DFT results

According to PBE0, the La-Zr pair (La_Al–Zr_Al) in alpha-aluminum oxide has a transition level above valence band (+3/+2) of 0.45 eV, a transition level above valence band (+2/+1) of 0.85 eV, a transition level above valence band (+1/0) of 6.51 eV and a transition level above valence band (0/-1) of 7.40 eV.

At the r2SCAN+rVV10 with HSE06 band edges level, F-43m GaSb(100) on Fm-3m CaSe(100), fit 2 shows a valence offset (film less substrate) of 1.96 eV and a conduction offset (film less substrate) of -0.272 eV.

At the DFT-r2SCAN level, Au1 In3 Sn1 [C2/m] shows a states at the Fermi level per eV per atom of its element (Au 5d) of 0.064, a states at the Fermi level per eV per atom of its element (In 5s) of 0.10, a states at the Fermi level per eV per atom of its element (In 5p) of 0.34, a states at the Fermi level per eV per atom of its element (Sn 5s) of 0.077 and a states at the Fermi level per eV per atom of its element (Sn 5p) of 0.49.

According to DFT-r2SCAN, Al8 Hf2 Ni1 [P4/mmm] has a plasma frequency of 4.68 eV, a rms Fermi velocity of 6.02 ×10⁵ m/s, a resistivity times mean free path of 14.9 ×10⁻¹⁶ Ω m², a lowest plasma frequency of 3.30 eV, a highest plasma frequency of 5.23 eV and a resistivity times mean free path along best axis of 12.7 ×10⁻¹⁶ Ω m².

At the DFT-PBEsol level, a Ga-for-Ge substitution (site 2 of 2) in ordered Hf0.5Zr0.5GeO4 [Pm] (1 in 8) (remark: doubtful) shows a net spin moment of the cell of 0.253 μB and a largest spin moment on one atom of 0.016 μB.

According to PET-OMAD-S (machine-learned potential), Bi1 Pt2 Y2 [P4/mbm] has a bulk modulus of 102 GPa.

At the r2SCAN+U level, Cs5 Ni1 O6 [P1] shows a formation energy of -1.20 eV per atom.

At the r2SCAN+rVV10 level, Ce2 Te5 [Cmcm] shows a nearest neighbours (Te–Te) of 3.14 Å and a nearest neighbours (Ce–Te) of 3.25 Å.

According to r2SCAN+rVV10 with HSE06 band edges, a Dy2O2Te (101) [I4/mmm]/GaSe (0001) [P6_3/mmc] heterostructure (remark: 4f levels left out) has a valence offset (film less substrate) of 1.52 eV and a conduction offset (film less substrate) of 1.39 eV.

According to DFT-r2SCAN, Mg4 N1 Sb2 [I4/mmm] (remark: metallic, and in good metals electrons carry most of the heat) has a bulk over shear modulus of 2.89, a longitudinal sound speed of 4.75 km/s, a transverse sound speed of 2.31 km/s, a mean sound speed of 2.60 km/s, a Debye temperature of 288 K and a minimum lattice thermal conductivity of 0.72 W/(m K).

According to DFT-HSE06, bismuth oxysulfide [I4/mmm] has a calculated least direct gap of 2.36 eV and a calculated band gap with spin-orbit coupling of 1.27 eV.

At the HSE12s level, Mo1 Rh1 [P4/mmm] shows a lowest optical phonon at the zone centre (negative if imaginary) of 148.8 cm⁻¹.

At the DFT-r2SCAN level, Be2 F8 Rb3 [R-3m] shows a colour CIELAB (L*) of 23, a colour CIELAB (a*) of 0.00, a colour CIELAB (b*) of 15 and a colour CIELAB (C*) of 15.

At the DFT-HSE06 level, a Se vacancy defect in Mg1 P1 S2 Se1 [C2/m] shows a transition level above valence band (+2/+1) of 0.14 eV, a transition level below conduction band (+2/+1) of 3.31 eV, a transition level above valence band (+1/0) of 0.31 eV and a transition level below conduction band (+1/0) of 3.14 eV.

At the DFT (LDA) level, Hg1 S2 Se1 Zn2 [Imm2] shows a hole mass (harmonic mean over directions) of 0.190 m_e.

At the DFT-r2SCAN level, Ca2 Pd1 Sn6 [Amm2] shows a mean Bader basin volume (Ca) of 15.4 Å³, a mean Bader basin volume (Pd) of 24.6 Å³ and a mean Bader basin volume (Sn) of 31.3 Å³.

According to DFT-r2SCAN, HoAsO4 [I41/amd] has an electron density of states mass of 0.46 m_e, an effective density of conduction states at 300 K of 7.7e+18 per cm³, a distance to the next conduction band of 1.95 eV, a hole mass of 3.1 m_e, a hole density of states mass of 5.4 m_e and an effective density of valence states at 300 K of 3.2e+20 per cm³.

At the r2SCAN+rVV10 level, RbZnBi [P63/mmc] shows a net magnetic moment of 0.00 μB per atom.

At the HSE06 + SOC level, mobile holes (h⁺) in low-temperature covellite (copper monosulfide) shows a highest power factor over relaxation time (300 K) of 0.69 ×10¹⁰ W/(m K² s), a highest power factor over relaxation time (600 K) of 2.9 ×10¹⁰ W/(m K² s) and a highest power factor over relaxation time (900 K) of 7.2 ×10¹⁰ W/(m K² s).

According to PET-OMAD-S (machine-learned potential), H6 Mg2 Pb1 [P4/mmm] has a shear modulus (Hill average) of 16.30 GPa, a Young's modulus (Hill average) of 43.53 GPa, an elastic constant C11 of 67.74 GPa, an elastic constant C12 of 18.05 GPa, an elastic constant C13 of 40.55 GPa and an elastic constant C33 of 74.07 GPa.

According to MACE-MPA-0 (machine-learned potential), chalcopyrite zinc germanium arsenide (at 2 GPa) has a lowest optical phonon at the zone centre (negative if imaginary) of 66.68 cm⁻¹.

At the r2SCAN+rVV10 level, ordered K2Se0.8S0.2 [I4/m] shows a hole mass (in the ab plane) of 42 m_e and a hole mass (along c) of 36 m_e.

According to DFT-r2SCAN, CNTSe [C2] has a quadrupole coupling size (Ni) of 22.9 MHz, a highest NQR line (Ni) of 11.8 MHz, a field gradient Vzz (Sn) of 1.67 ×10²¹ V/m² and a field gradient's asymmetry (Sn) of 0.48.

At the DFT-r2SCAN level, Si on Hf's site next to Ta on Hf's site in HfZrO4 [Pc] (an ordered alloy) shows a transition level above valence band (+2/+1) of 0.13 eV and a transition level above valence band (+1/-1) of 4.02 eV.